Calculated properties

2H-tin disulfide (P-3m1), -1.5% uniaxial strain along [1-100]; SevenNet-l3i5+D3(BJ) (machine-learned potential); E(ε) − E(0): 1.592 meV per atom; σ_uniaxial (tensile > 0): -1.513 GPa
trigonal MgHgSe2 (P3m1), -2.25% uniaxial strain along [1-100]; PW91; E(ε) − E(0): 1.838 meV per atom; σ_uniaxial (tensile > 0): -0.872 GPa
tetragonal Pb2CuTeO6 (I4/m), +1% biaxial strain in the (001) plane; SevenNet-l3i5 (machine-learned potential); E(ε) − E(0): 1.437 meV per atom; average in-plane stress (σ_xx + σ_yy)/2 (tensile > 0): 1.671 GPa
Al2PAs (P3m1), +1.2% biaxial strain in the (0001) plane; LDA; E(ε) − E(0): 3.398 meV per atom; average in-plane stress (σ_xx + σ_yy)/2 (tensile > 0): 2.111 GPa